Calculated properties

YRuGa4 (Pmma) | r²SCAN | interband imaginary permittivity ε″ at 3 eV: 17 | interband imaginary permittivity ε″ at 5 eV: 12
ScHf₂Pt₂ (P4/mbm, #127), Mg atom occupying a Sc lattice site, sublattice concentration 1/6 | r²SCAN | lattice parameter along the a axis: 7.561 Å | c-axis lattice parameter: 3.396 Å | average of the 14 shortest interatomic distances from the doping site: 3.177 Å | relative change in mean atomic volume: -0.369 %
ZrTiSe₃Te (P3m1, #156) | r2SCAN+rVV10 (remark: without LO-TO splitting) | highest-frequency Γ mode without LO–TO splitting: 291 cm-1
Sc2Hf3N4 (C2/m) | r²SCAN | formation energy from the elements: -1.83 eV atom⁻¹
Ga₂SeS (P321, #150) | optB86b-vdW | barrier height for layer gliding: 0.33 meV Å⁻² | interlayer sliding barrier (at the harder gap if there are two): 0.41 meV Å⁻²
Co₁₂Ni (R3̄, #148) | r²SCAN | B0: 208 GPa
Ba₅TeS₄ (C2/m, #12), for T = 600 K | r2SCAN+rVV10 | frequency below which phonons contribute 50% of κL: 33 cm-1 | frequency below which phonons contribute 90% of κL: 82 cm-1
B4 MgO | r2SCAN+rVV10 | density ρ: 2.86 g/cm³ | cohesive energy Ec: 5.22 eV atom⁻¹ [experiment: MgO (Fm-3m): density = 3.58 g/cm³ (Irtran 5), cohesive energy = 239 kcal/mol, or 5.18 eV per atom (six-coordinate structure)]